## tetragonal hafnium oxide (P42/nmc, #137)
derived from the RPA on the volume (on r2SCAN's orbitals) results
density by the RPA: 10.68 g/cm³
lab value: HfO2 (phase not stated): density = 10.2 g/cm³